DFT results

CoIr3Sb4Te4 [No. 146], under biaxial strain of -2.4% in the (0001) plane by r²SCAN => strain energy E_s 21.08 meV atom⁻¹, mean in-plane stress (negative in compression) -6.753 GPa
AuSiAs [No. 160], -1.5% [11-20] uniaxial strain by r²SCAN => strain energy E_s 1.695 meV atom⁻¹, uniaxial stress (tension positive) -1.625 GPa
GdOCl [No. 129], +3% [001] uniaxial strain by SevenNet-0 (machine-learned potential) => strain energy E_s 1.052 meV atom⁻¹, uniaxial stress (tension positive) 0.477 GPa
Fe4CoPd2Ni [No. 139], under biaxial strain of +1.2% in the (001) plane by DFT-LDA => strain energy E_s 2.540 meV atom⁻¹, mean in-plane stress (negative in compression) 2.840 GPa